Calculated properties

## Cu2CoPtAl4 (Cmmm)
PBEsol results
cell volume V (Z = 2): 205.7 Å³
volume per atom: 12.86 Å³

## Al<sub>3</sub>Ca<sub>2</sub>Se<sub>6</sub> (C2/m)
HSE06 results
cell volume V: 508.9 Å³
number of formula units Z: 2